r2SCAN+rVV10 run on S2 Sc2 Te1 (Immm), (001) facet, terminated by half a layer of Te, with Sc beneath finished: γ_surf = 0.71 J/m2
PET-OMat-S (machine-learned potential) run on Pt1 Rb2 Se2 (Immm), +2.4% biaxial strain in the (100) plane (remark: without LO-TO splitting) finished: maximum zone-center phonon frequency (no LO-TO splitting) = 202 cm-1
r2SCAN run on Hf1 Mg1 Na2 Se4 (P2/m) finished: conduction-band density-of-states effective mass = 1.5 mₑ, effective density of states in the conduction band at 300 K = 4.7e+19 cm^-3, energy of the next conduction band above the lowest one = 1.35 eV, hole effective mass = 0.87 mₑ, hole DOS mass m_dh = 1.9 mₑ, effective density of states at the valence band edge at 300 K = 6.4e+19 cm^-3
r2SCAN run on Mo1 Pt1 Ta6 (I4/mmm) finished: interband ε_2 at 0.5 eV = 83, interband ε_2 at 0.75 eV = 57, interband ε_2 at 1 eV = 47, interband ε_2 at 1.25 eV = 40, interband ε_2 at 1.5 eV = 35, interband ε_2 at 2 eV = 27
PBEsol run on Ca1 Ru1 Si2 Zn1 (I-4m2) finished: calculated band gap = 0.00 eV
r2SCAN run on FePdPtAg (P4mm) finished: reflectivity for light of wavelength 450 nm = 62 %, reflectivity for light of wavelength 550 nm = 57 %, reflectivity for light of wavelength 633 nm = 59 %, reflectivity for light of wavelength 650 nm = 60 %
r2SCAN run on BiSF (P63mc) finished: lowest zone-centre optic mode frequency (negative when imaginary) = 28.13 cm-1, Tr(κ_L)/3 at 300 K = 2.701 W/(m·K), lattice thermal conductivity perpendicular to the c axis at 300 K = 3.438 W/(m·K), lattice thermal conductivity κ_L along c at 300 K = 1.227 W/(m·K), mean phonon thermal conductivity κ_ph at 300 K, excluding phonon-isotope scattering = 2.701 W/(m·K)
PBEsol+SOC run on CrIr2Te4 (C2/m) finished: density of electronic states g(E) within roughly 0.2 eV on either side of the Fermi level = 0.497 states/eV per atom, highest spin moment of any atom = 3.211 μ_B, maximum absolute site-resolved orbital moment m_orb = 0.059 μ_B
PBEsol run on Pt2 Rh1 Zn1 (P4/mmm) finished: Debye temperature derived from elastic moduli = 318.5 K
r2SCAN+rVV10 run on Ag1 Br8 Ga2 Rb1 (P-3) finished: electron band mass = 0.38 mₑ
r2SCAN+U+rVV10 run on Cl6 Co1 Ir1 Tl1 (C2) finished: VBM-referenced center of mass of the occupied Ir 5d partial DOS = -2.23 eV, 3p-projected electron count per Cl site in the occupied bands = 5.4, VBM-referenced center of mass of the occupied Cl 3p partial DOS = -3.34 eV
r2SCAN with HSE06 band edges run on zircon ScVO4, scandium self-interstitial, in the growth that favours it most (remark: further charges may be stable) finished: charge-state +3 formation energy (E_F at the VB maximum) = -5.25 eV, charge-state +2 formation energy (E_F at the VB maximum) = -2.48 eV
r2SCAN run on La1 O1 S2 Sn1 (P4/nmm) finished: reflectivity for light of wavelength 450 nm = 21 %, reflectivity for light of wavelength 550 nm = 23 %, reflectivity for light of wavelength 633 nm = 25 %, reflectivity for light of wavelength 650 nm = 25 %
r2SCAN run on Gd1 O4 Ta1 (Cmc2_1) finished: a-axis hole mass m_h,a = 1.2 mₑ, m_h* (∥ c) = 6.1 mₑ, m_h* (∥ b) = 23 mₑ
r2SCAN run on Ta2ZnC (P63/mmc) finished: λ_dip (reflectance) = 420 nm, reflectance at the dip = 40 %
r2SCAN+rVV10 run on ordered SnTe0.125S0.875 (R3) finished: formation enthalpy = -0.43 eV/atom